LaIrO3 (space group No. 62) (at 600 K) was studied in DFT-r2SCAN, where its lattice thermal conductivity along the a axis equals 3.7 W/mK, its LTC along the b-axis equals 3.0 W/mK and its lattice thermal conductivity along the c axis equals 3.1 W/mK.
Within r2SCAN+U+rVV10, KVBr3 (space group No. 194) is found to have a calculated E_gap of 3.11 eV.
Within r2SCAN+rVV10, W2Te3Se (space group No. 187) is found to have a G of 34.1 GPa, a Young's modulus E of 81.0 GPa, a Poisson's ratio σ of 0.19, a ρ_calc of 9.44 g/cm3, a bulk modulus of 35.5 GPa and an A^U of 2.6.
Y2Fe2Si2B (space group C2/m) was studied in DFT-r2SCAN, where its Ep,mid/Ep,max of the three principal plasma energies equals 0.77, its flat-surface absorptance averaged over the solar spectrum equals 51 %, its light transmittance τv of a layer of thickness 200 nm under daylight illumination equals 0.00 %, its −Re(ε)/Im(ε) at a wavelength of 555 nm equals 0.00, its reflectance (555 nm) equals 47 % and its difference in reflectivity between polarization directions at a wavelength of 555 nm equals 6 points.
Sc4Pt2Sn (space group P63/mmc) was studied in DFT-r2SCAN, where its worst-axis ρ0λ equals 39.8 ×10⁻¹⁶ Ω m².
Within r2SCAN+rVV10, amorphous S50Te23Ge20Sb7 (remark: a learned potential made the glass) is found to have a density d of 3.76 g/cm3.
The zinc vacancy in Zn2TeS (space group No. 8) (site 2a at 0.23 0 0.75, in the growth that favours it most) was studied in r2SCAN with HSE06 band edges, where its E_form (EF at midgap) equals 0.72 eV.
The oxygen vacancy in pyrochlore Sc2Si2O7 (site 48f at 0.43 0.12 0.12) was studied in r2SCAN with HSE06 band edges (remark: further charges may be stable), where its unpaired electron count at charge +2 equals 0.00, its unpaired electron count at charge +1 equals 1 and its unpaired electron count at charge 0 equals 0.00.